RbSr2CdF8 (space group Pmmm) by r²SCAN -> m_e* along b 12 m0
ScZn11Al (space group C2/m) by r²SCAN -> unscreened plasma frequency 5.54 eV, root mean square (RMS) electron velocity on the Fermi surface 8.85 ×10⁵ m/s, ρ_0 × λ 15.1 ×10⁻¹⁶ Ω m², minimum plasma frequency 5.01 eV, maximum Drude plasma frequency 6.39 eV, ρλ along the most favorable axis 11.6 ×10⁻¹⁶ Ω m²
CaGa2P2 (space group P63/mmc) by r²SCAN with spin–orbit coupling (remark: The undoped crystal's own electrons and holes change the coefficient by 10 μV/K or more up to 10¹⁸ per cm³ at 600 K and up to 10¹⁹ at 900 K, and the second set's often at heavier doping and lower temperature too. Those values hang on the gap, and on giving electrons and holes the same relaxation time. r2SCAN usually makes a gap too narrow. HSE06 gives these bands a gap of 0.76 eV) -> undoped Seebeck coefficient at room temperature 153 uV/K, undoped Seebeck coefficient at 600 K 30 uV/K
RbGdS2 (space group R-3m) by r²SCAN+rVV10 -> electron effective mass 0.63 m0
Ca2MgTe3 (space group P-3m1) by vdW-DF3-opt2 -> wavenumber of the lowest-lying optical phonon at the Brillouin zone centre (negative if imaginary) 66.07 cm-1
C9H11NO3S (space group P-1) by r²SCAN+rVV10 -> enthalpy of formation -0.1 eV atom⁻¹
Ru2Ni (space group P-3m1), +0.8% biaxial strain in the (0001) plane by PET-OMat-S (machine-learned potential) -> ΔE vs. the undeformed cell 2.840 meV/atom, ⟨σ_∥⟩ (tension positive) 4.269 GPa
ZrTi2Co (space group P4/mmm) by r²SCAN -> Zr 4d partial density of states at the Fermi level per eV per Zr atom 0.79, Ti 3d partial density of states at the Fermi level per eV per Ti atom 0.98, Co 3d partial density of states at the Fermi level per eV per Co atom 0.32
K2TbDyS4 (space group P2/m) by HSE06 (remark: 4f levels left out) -> calculated bandgap 3.2 eV
B4N3As (space group P3m1) by r²SCAN -> calculated bandgap 0.0 eV
BaNbVO6 (space group P3) by HSE06 -> calculated smallest direct gap 4.31 eV, calculated band gap including spin-orbit coupling 4.21 eV
CaScBi (space group P4/nmm) by r²SCAN+rVV10 -> V_zz(Ca) -1.44 ×10²¹ V/m², Ca-site field-gradient asymmetry parameter 0.00, size of the Ca NMR quadrupolar coupling C_Q 1.42 MHz, Ca NQR frequency ν_NQR (highest line) 0.305 MHz, V_zz(Sc) -1.75 ×10²¹ V/m², Sc-site field-gradient asymmetry parameter 0.42